Calculated properties

Q: What does r2SCAN+rVV10 give for SrAg2InSe4 [I-42m]?
A: The shear modulus is 19.7 GPa, the E is 52.2 GPa, the Poisson's coefficient ν is 0.33, the volumetric mass density is 5.97 g/cm^3, the incompressibility K is 46.6 GPa and the universal elastic anisotropy (A_U) is 0.82.

Task: estimate the DFT (r2SCAN) result for Ti2MoCu [P4/mmm].
Answer: shear modulus 40.1 GPa, E 111 GPa, Poisson's coefficient ν 0.38, volumetric mass density 7.03 g/cm^3, incompressibility K 151 GPa and universal elastic anisotropy (A_U) 0.64

Task: estimate the DFT (r2SCAN) result for CaLaPtGe2 [C2/m].
Answer: shear modulus 38.9 GPa, E 99.3 GPa, Poisson's coefficient ν 0.28, volumetric mass density 7.27 g/cm^3, incompressibility K 72.5 GPa and universal elastic anisotropy (A_U) 0.38

Q: What does r2SCAN+U give for triclinic FeZrF6 [P-1]?
A: The shear modulus is 14 GPa and the E is 27 GPa.